DFT results

r2SCAN with HSE06 band edges predicts that an O vacancy (V_O) in Al2Ca4Si2O11 (C2) (4c site (0.22, 0.23, 0.99)) (remark: further charges may be stable) has an emission FWHM at 300 K for hole capture in charge state +1 of 0.83 eV.
SevenNet-l3i5 (machine-learned potential) predicts that SrSbO3 (C2/m) has an atomic volume of 15 Å³ per atom.
r²SCAN predicts that intermetallic LiSrCa2 (P4mm) has an atomic volume of 41 Å³ per atom.
r²SCAN predicts that intermetallic Ba2Ni2Cu (P63mc) has a mass per unit volume of 5.31 g/cm3, a decomposition energy ΔE_d (compound minus competing phases) of 4 meV atom⁻¹, a crystal binding energy relative to isolated atoms of 3.48 eV per atom and a DOS at E_F of 0.64 per eV per atom.
HSE06 + spin-orbit coupling gives conduction-band electrons in magnesium cadmium sulfide MgCd2S3 (Cmc21) a 300 K Seebeck coefficient when doped to 1e+18 carriers per cubic centimeter of -301 uV/K, a 300 K Seebeck coefficient when doped to 1e+19 carriers per cubic centimeter of -126 uV/K and a 300 K Seebeck coefficient when doped to 1e+20 carriers per cubic centimeter of -33 uV/K.
HISS gives CsYMnBr6 (P312) an effective mass of electrons of 0.60 m₀.
r2SCAN+U gives the sodium nickel gallium oxide Na3Ni2GaO6 (C2/m) an electron effective mass for density of states calculations of 3.4 m₀, a 300 K effective density of conduction-band states N_C of 1.6e+20 per cm³, an E(next same-spin CB) − E(lowest CB) of 0.47 eV, a m_h* of 4.1 m₀, an effective hole mass for density of states calculations of 7.9 m₀ and a hole effective density of states (Nv) at 300 K of 5.6e+20 per cm³.
r2SCAN+U (on a learned potential's structures, which DFT didn't relax again where its forces were small, with any size correction from that potential's own relaxations) gives NiAs2O4 (P42/mbc) (remark: here with no correction for the supercell's size) an oxygen vacancy migration energy for three-dimensional diffusion of 1.47 eV.
r²SCAN predicts that BaAuAl2 (Cmcm) has an EFG V_zz (Ba) of 14.4 ×10²¹ V/m², an asymmetry parameter η of the Ba EFG tensor of 0.71, a modulus of the barium nuclear quadrupole coupling e²Qq/h of 82.2 MHz, a highest-frequency Ba NQR line of 44.5 MHz, an EFG V_zz (Al) of 1.93 ×10²¹ V/m² and an asymmetry parameter η of the Al EFG tensor of 0.07.
r²SCAN gives Pb2LuAl3O8 (Pn-3m) a bulk modulus of 110 GPa.
OFR2 gives fluorite calcium fluoride a bulk modulus B_0 of 91 GPa. When CaF2 (Fm-3m) is measured, the bulk modulus is 88 GPa (cubic, polycrystal, 293 K).
r2SCAN+rVV10 gives P6/mmm YCu5(0001) on P-4m2 InGaSb2(100) [zincblende (110)] a closest atomic contact across the interface of 2.35 Å and a dipole-induced potential shift at the interface of 0.01 eV.
r²SCAN gives CaPd4In3 (P4/mmm) an average net Bader charge per Ca atom of 1.35 e, an average net Bader charge per Pd atom of -0.71 e and an average net Bader charge per In atom of 0.50 e.
r2SCAN with HSE06 band edges predicts that a Cu vacancy (V_Cu) in kesterite copper magnesium tin selenide (2c site (0, 0.5, 0.25)) has a charge-state transition level (0/-) referenced to the VBM of 0.05 eV and a charge-state transition level (0/-) under the CBM of 0.92 eV.
GGA-PBEsol predicts that α-sodium metaaluminate has a median optical transition energy E_med of 11.73 eV.
r2SCAN+rVV10 predicts that the palladium rhodium telluride Pd3RhTe8 (C2/m) has a spectral width of the indefinite-permittivity range of 0.00 eV and an average interband contribution to Im(ε) in the 800–2500 nm range of 49.